Task: estimate the DD-RSH-CAM result for Sr on In's site in zinc-blende InP (space group F-43m).
Answer: (+1/0) CTL above the VBM 0.39 eV, (+1/0) CTL below the CBM 1.06 eV, (0/-1) CTL above the VBM 0.47 eV and (0/-1) CTL below the CBM 0.99 eV

Q: What does HSE06 give for Si on N's site in CaCuN (space group P42/mmc) (remark: further charges may be stable)?
A: The (0/-1) CTL above the VBM is 0.96 eV and the (0/-1) CTL below the CBM is 0.43 eV.

Q: What does r²SCAN with HSE06 band edges give for the hydrogen interstitial (H_i) in Ca5Ga6O14 (space group Cmc21, no. 36)?
A: The (+1/-1) CTL above the VBM is 4.05 eV and the (+1/-1) CTL below the CBM is 0.86 eV.

Task: estimate the DD-RSH-CAM result for carbon at the oxygen position (C_O) in tetragonal barium peroxide (remark: further charges may be stable).
Answer: (+1/0) CTL above the VBM 2.37 eV, (+1/0) CTL below the CBM 3.28 eV, (0/-1) CTL above the VBM 5.26 eV and (0/-1) CTL below the CBM 0.39 eV